At the r2SCAN meta-GGA level, tricalcium tellurate (R-3) (at a temperature of 300 K) shows a lattice thermal conductivity along the a axis within a single 100 nm grain of 2.7 W m⁻¹ K⁻¹, a κ_L ∥ b (within one 100 nm grain) of 2.7 W m⁻¹ K⁻¹ and a grain-interior phonon thermal conductivity parallel to c at 100 nm grain size of 2.2 W m⁻¹ K⁻¹.
According to r²SCAN+rVV10, BiZnSr2P (P21/m) (at a temperature of 300 K) has a lattice thermal conductivity along the a axis within a single 100 nm grain of 0.88 W m⁻¹ K⁻¹, a κ_L ∥ b (within one 100 nm grain) of 2.1 W m⁻¹ K⁻¹ and a grain-interior phonon thermal conductivity parallel to c at 100 nm grain size of 0.78 W m⁻¹ K⁻¹.
At the r2SCAN meta-GGA level, TaLa2NaO6 (P21/c) (at a temperature of 300 K) shows a lattice thermal conductivity along the a axis within a single 100 nm grain of 1.8 W m⁻¹ K⁻¹, a κ_L ∥ b (within one 100 nm grain) of 1.6 W m⁻¹ K⁻¹ and a grain-interior phonon thermal conductivity parallel to c at 100 nm grain size of 1.5 W m⁻¹ K⁻¹.
According to r2SCAN meta-GGA, Ta3Ge (P42/n) (at a temperature of 600 K) (remark: metallic, and in good metals electrons carry most of the heat; the lattice part leaves out scattering by electrons, so may be too high) has a lattice thermal conductivity along the a axis within a single 100 nm grain of 2.3 W m⁻¹ K⁻¹, a κ_L ∥ b (within one 100 nm grain) of 2.3 W m⁻¹ K⁻¹ and a grain-interior phonon thermal conductivity parallel to c at 100 nm grain size of 3.0 W m⁻¹ K⁻¹.
At the r2SCAN meta-GGA level, Bi2Ba2Si4O13 (C2/c) (at a temperature of 600 K) shows a lattice thermal conductivity along the a axis within a single 100 nm grain of 0.92 W m⁻¹ K⁻¹, a κ_L ∥ b (within one 100 nm grain) of 1.1 W m⁻¹ K⁻¹ and a grain-interior phonon thermal conductivity parallel to c at 100 nm grain size of 1.3 W m⁻¹ K⁻¹.
According to r2SCAN meta-GGA, AgSr3SbO6 (R-3c) (at a temperature of 300 K) has a lattice thermal conductivity along the a axis within a single 100 nm grain of 1.6 W m⁻¹ K⁻¹, a κ_L ∥ b (within one 100 nm grain) of 1.6 W m⁻¹ K⁻¹ and a grain-interior phonon thermal conductivity parallel to c at 100 nm grain size of 2.4 W m⁻¹ K⁻¹.
At the r²SCAN+U level, SrCr2O4 (Pmmn) (at 300 K) shows a lattice thermal conductivity along the a axis within a single 100 nm grain of 13 W m⁻¹ K⁻¹, a κ_L ∥ b (within one 100 nm grain) of 4.9 W m⁻¹ K⁻¹ and a grain-interior phonon thermal conductivity parallel to c at 100 nm grain size of 13 W m⁻¹ K⁻¹.
According to r2SCAN meta-GGA, CdCe2O2Se2 (P42/nmc) (at a temperature of 600 K) has a lattice thermal conductivity along the a axis within a single 100 nm grain of 2.4 W m⁻¹ K⁻¹, a κ_L ∥ b (within one 100 nm grain) of 2.4 W m⁻¹ K⁻¹ and a grain-interior phonon thermal conductivity parallel to c at 100 nm grain size of 0.53 W m⁻¹ K⁻¹.
At the r²SCAN+U+rVV10 level, Ni3MgF8 (R-3m) (at a temperature of 600 K) shows a lattice thermal conductivity along the a axis within a single 100 nm grain of 7.1 W m⁻¹ K⁻¹, a κ_L ∥ b (within one 100 nm grain) of 7.1 W m⁻¹ K⁻¹ and a grain-interior phonon thermal conductivity parallel to c at 100 nm grain size of 1.5 W m⁻¹ K⁻¹.
According to r2SCAN meta-GGA, PbCaSr (Pnma) (at a temperature of 600 K) has a lattice thermal conductivity along the a axis within a single 100 nm grain of 0.54 W m⁻¹ K⁻¹, a κ_L ∥ b (within one 100 nm grain) of 0.66 W m⁻¹ K⁻¹ and a grain-interior phonon thermal conductivity parallel to c at 100 nm grain size of 0.55 W m⁻¹ K⁻¹.
At the r2SCAN meta-GGA level, LaAlP2O8 (P-3) (at a temperature of 300 K) shows a lattice thermal conductivity along the a axis within a single 100 nm grain of 3.2 W m⁻¹ K⁻¹, a κ_L ∥ b (within one 100 nm grain) of 3.2 W m⁻¹ K⁻¹ and a grain-interior phonon thermal conductivity parallel to c at 100 nm grain size of 2.1 W m⁻¹ K⁻¹.
At the r2SCAN meta-GGA level, arsenopyrite-type RuSbTe (at a temperature of 600 K) shows a lattice thermal conductivity along the a axis within a single 100 nm grain of 5.5 W m⁻¹ K⁻¹, a κ_L ∥ b (within one 100 nm grain) of 5.8 W m⁻¹ K⁻¹ and a grain-interior phonon thermal conductivity parallel to c at 100 nm grain size of 5.7 W m⁻¹ K⁻¹.
At the r²SCAN+U level, Ni2ZnF6 (P42/mnm) (at a temperature of 600 K) shows a lattice thermal conductivity along the a axis within a single 100 nm grain of 3.9 W m⁻¹ K⁻¹, a κ_L ∥ b (within one 100 nm grain) of 3.9 W m⁻¹ K⁻¹ and a grain-interior phonon thermal conductivity parallel to c at 100 nm grain size of 5.3 W m⁻¹ K⁻¹.
According to r2SCAN meta-GGA, alpha-Mg4B2S6O25 (at a temperature of 600 K) has a lattice thermal conductivity along the a axis within a single 100 nm grain of 2.0 W m⁻¹ K⁻¹ and a κ_L ∥ b (within one 100 nm grain) of 2.0 W m⁻¹ K⁻¹.
According to r2SCAN meta-GGA, BaCuCO3F2 (Pbcm) (at a temperature of 300 K) has a lattice thermal conductivity along the a axis within a single 100 nm grain of 1.1 W m⁻¹ K⁻¹, a κ_L ∥ b (within one 100 nm grain) of 1.5 W m⁻¹ K⁻¹ and a grain-interior phonon thermal conductivity parallel to c at 100 nm grain size of 1.3 W m⁻¹ K⁻¹.
According to r²SCAN+rVV10, SnGa2Te (I-42d) (at a temperature of 600 K) has a lattice thermal conductivity along the a axis within a single 100 nm grain of 2.4 W m⁻¹ K⁻¹, a κ_L ∥ b (within one 100 nm grain) of 2.4 W m⁻¹ K⁻¹ and a grain-interior phonon thermal conductivity parallel to c at 100 nm grain size of 2.0 W m⁻¹ K⁻¹.
At the r2SCAN meta-GGA level, TaNd3O7 (C2221) (at a temperature of 300 K) shows a lattice thermal conductivity along the a axis within a single 100 nm grain of 1.6 W m⁻¹ K⁻¹, a κ_L ∥ b (within one 100 nm grain) of 1.9 W m⁻¹ K⁻¹ and a grain-interior phonon thermal conductivity parallel to c at 100 nm grain size of 2.9 W m⁻¹ K⁻¹.
At the r²SCAN+rVV10 level, ScMgYSe4 (Imma) (at a temperature of 300 K) shows a lattice thermal conductivity along the a axis within a single 100 nm grain of 3.0 W m⁻¹ K⁻¹, a κ_L ∥ b (within one 100 nm grain) of 3.1 W m⁻¹ K⁻¹ and a grain-interior phonon thermal conductivity parallel to c at 100 nm grain size of 2.8 W m⁻¹ K⁻¹.
According to r2SCAN meta-GGA, SmBS3 (Pna21) (at a temperature of 300 K) has a lattice thermal conductivity along the a axis within a single 100 nm grain of 1.1 W m⁻¹ K⁻¹, a κ_L ∥ b (within one 100 nm grain) of 1.1 W m⁻¹ K⁻¹ and a grain-interior phonon thermal conductivity parallel to c at 100 nm grain size of 1.4 W m⁻¹ K⁻¹.
According to r2SCAN meta-GGA, Mg2SrS3 (P-3m1) (at a temperature of 300 K) has a lattice thermal conductivity along the a axis within a single 100 nm grain of 3.4 W m⁻¹ K⁻¹, a κ_L ∥ b (within one 100 nm grain) of 3.4 W m⁻¹ K⁻¹ and a grain-interior phonon thermal conductivity parallel to c at 100 nm grain size of 2.1 W m⁻¹ K⁻¹.
According to r²SCAN+U, CrY3O6 (R-3) (at a temperature of 300 K) has a lattice thermal conductivity along the a axis within a single 100 nm grain of 7.1 W m⁻¹ K⁻¹, a κ_L ∥ b (within one 100 nm grain) of 7.1 W m⁻¹ K⁻¹ and a grain-interior phonon thermal conductivity parallel to c at 100 nm grain size of 5.6 W m⁻¹ K⁻¹.
According to r2SCAN meta-GGA, YCuSnSe3 (P21/m) (at 300 K) has a lattice thermal conductivity along the a axis within a single 100 nm grain of 1.2 W m⁻¹ K⁻¹, a κ_L ∥ b (within one 100 nm grain) of 1.0 W m⁻¹ K⁻¹ and a grain-interior phonon thermal conductivity parallel to c at 100 nm grain size of 0.67 W m⁻¹ K⁻¹.
At the r2SCAN meta-GGA level, β-lithium beryllium silicate (at a temperature of 300 K) shows a lattice thermal conductivity along the a axis within a single 100 nm grain of 15 W m⁻¹ K⁻¹, a κ_L ∥ b (within one 100 nm grain) of 14 W m⁻¹ K⁻¹ and a grain-interior phonon thermal conductivity parallel to c at 100 nm grain size of 15 W m⁻¹ K⁻¹.
At the r²SCAN+U level, NdCrO3 (Pnma) (at 600 K) shows a lattice thermal conductivity along the a axis within a single 100 nm grain of 2.8 W m⁻¹ K⁻¹, a κ_L ∥ b (within one 100 nm grain) of 3.1 W m⁻¹ K⁻¹ and a grain-interior phonon thermal conductivity parallel to c at 100 nm grain size of 3.0 W m⁻¹ K⁻¹.
At the r²SCAN+U level, SnMnO4 (Cmmm) (at a temperature of 300 K) shows a lattice thermal conductivity along the a axis within a single 100 nm grain of 20 W m⁻¹ K⁻¹, a κ_L ∥ b (within one 100 nm grain) of 14 W m⁻¹ K⁻¹ and a grain-interior phonon thermal conductivity parallel to c at 100 nm grain size of 31 W m⁻¹ K⁻¹.
According to r2SCAN meta-GGA, orthorhombic Ru2Ge3 (at a temperature of 600 K) has a lattice thermal conductivity along the a axis within a single 100 nm grain of 1.4 W m⁻¹ K⁻¹, a κ_L ∥ b (within one 100 nm grain) of 1.4 W m⁻¹ K⁻¹ and a grain-interior phonon thermal conductivity parallel to c at 100 nm grain size of 1.5 W m⁻¹ K⁻¹.
At the r2SCAN meta-GGA level, Ru2BaO6 (P-31m) (at a temperature of 600 K) shows a lattice thermal conductivity along the a axis within a single 100 nm grain of 3.5 W m⁻¹ K⁻¹, a κ_L ∥ b (within one 100 nm grain) of 3.5 W m⁻¹ K⁻¹ and a grain-interior phonon thermal conductivity parallel to c at 100 nm grain size of 1.3 W m⁻¹ K⁻¹.
According to r²SCAN+U, TiMnGeO6 (P42nm) (at a temperature of 300 K) has a lattice thermal conductivity along the a axis within a single 100 nm grain of 10 W m⁻¹ K⁻¹, a κ_L ∥ b (within one 100 nm grain) of 10 W m⁻¹ K⁻¹ and a grain-interior phonon thermal conductivity parallel to c at 100 nm grain size of 12 W m⁻¹ K⁻¹.
At the r²SCAN+rVV10 level, IrSF (R3m) (at 600 K) shows a lattice thermal conductivity along the a axis within a single 100 nm grain of 12 W m⁻¹ K⁻¹, a κ_L ∥ b (within one 100 nm grain) of 12 W m⁻¹ K⁻¹ and a grain-interior phonon thermal conductivity parallel to c at 100 nm grain size of 0.69 W m⁻¹ K⁻¹.
At the r2SCAN meta-GGA level, ordered Sr0.5Ca0.5O (R-3m) (at a temperature of 600 K) shows a lattice thermal conductivity along the a axis within a single 100 nm grain of 3.4 W m⁻¹ K⁻¹, a κ_L ∥ b (within one 100 nm grain) of 3.4 W m⁻¹ K⁻¹ and a grain-interior phonon thermal conductivity parallel to c at 100 nm grain size of 2.8 W m⁻¹ K⁻¹.
At the r²SCAN+rVV10 level, AuBiO2 (P21/m) (at a temperature of 300 K) shows a lattice thermal conductivity along the a axis within a single 100 nm grain of 3.9 W m⁻¹ K⁻¹, a κ_L ∥ b (within one 100 nm grain) of 4.0 W m⁻¹ K⁻¹ and a grain-interior phonon thermal conductivity parallel to c at 100 nm grain size of 2.5 W m⁻¹ K⁻¹.
According to r2SCAN meta-GGA, SnIn2MgO6 (R3) (at a temperature of 300 K) has a lattice thermal conductivity along the a axis within a single 100 nm grain of 5.4 W m⁻¹ K⁻¹, a κ_L ∥ b (within one 100 nm grain) of 5.4 W m⁻¹ K⁻¹ and a grain-interior phonon thermal conductivity parallel to c at 100 nm grain size of 5.2 W m⁻¹ K⁻¹.